{"formula": "filled skutterudite Fe4CeP12", "case": "C at the P position, in the growth environment that most promotes this defect", "xc": "r²SCAN with HSE06 band edges", "remark": "further charges may be stable", "formation energy for E_F in the middle of the band gap [eV]": 3.18}
{"formula": "BiYO3", "sg": "No. 62", "case": "Zr at the Y position, in the growth environment that most promotes this defect", "xc": "r²SCAN with HSE06 band edges", "formation energy for E_F in the middle of the band gap [eV]": 0.86}
{"formula": "C13H8AgF3N2O3S2", "sg": "No. 2", "case": "F monovacancy, 2i, frac. coords. 0.33 0.92 0.91, atomic μ fixed by the host's decomposition phases", "xc": "r²SCAN+rVV10 with HSE06 band edges", "formation energy for E_F in the middle of the band gap [eV]": 1.40}
{"formula": "CaSr2O3", "sg": "No. 164", "case": "Fe at the Ca position, in the growth environment that most promotes this defect", "xc": "r²SCAN with HSE06 band edges", "formation energy for E_F in the middle of the band gap [eV]": 1.48}
{"formula": "BaTe4O9", "sg": "C2/c", "case": "O vacancy, site 8f at 0.01 0.5 0.06, in the growth that favours it most", "xc": "r²SCAN with HSE06 band edges", "remark": "further charges may be stable", "formation energy for E_F in the middle of the band gap [eV]": 1.44}
{"formula": "γ-manganese tetraphosphide", "case": "C at the P position, 4a site, fractional coordinates 0.29, 0.06, 0.52, growth limit where the defect forms most readily", "xc": "r²SCAN with HSE06 band edges", "formation energy for E_F in the middle of the band gap [eV]": 1.58}
{"formula": "ZnCa2N2", "sg": "No. 139", "case": "N antisite on the Zn site, in the growth environment that most promotes this defect", "xc": "r²SCAN with HSE06 band edges", "remark": "further charges may be stable", "formation energy for E_F in the middle of the band gap [eV]": 1.99}
{"formula": "AcSF", "sg": "No. 129", "case": "Mg at the Ac position, in the growth environment that most promotes this defect", "xc": "r²SCAN with HSE06 band edges", "remark": "further charges may be stable", "formation energy for E_F in the middle of the band gap [eV]": 1.84}